[PBEsol+U] AgRhF5 (C2/c): ion-clamped dielectric constant = 3.54, ionic permittivity = 3.26, RI = 1.88, birefringence magnitude = 0.089, reflectivity below the band gap = 0.094, electronic polarizability volume = 11.3 Å³ per formula unit
[r²SCAN+U and HSE06] MgMn(CO3)2 (R-3): ion-clamped dielectric constant = 2.83, ionic permittivity = 4.75, RI = 1.68, birefringence magnitude = 0.193, reflectivity below the band gap = 0.065, electronic polarizability volume = 8.86 Å³ per formula unit
[r²SCAN] elpasolite-type (NH4)2NaGaF6 (remark: has imaginary modes): ion-clamped dielectric constant = 2.08, RI = 1.44, birefringence magnitude = 0.000, reflectivity below the band gap = 0.033, electronic polarizability volume = 9.59 Å³ per formula unit, highest polar LO phonon frequency = 3522 1/cm
[r²SCAN and r²SCAN+rVV10] Sr3CaSe4 (P4/mmm): ion-clamped dielectric constant = 4.81, ionic permittivity = 6.09, RI = 2.19, birefringence magnitude = 0.002, reflectivity below the band gap = 0.140, electronic polarizability volume = 31.3 Å³ per formula unit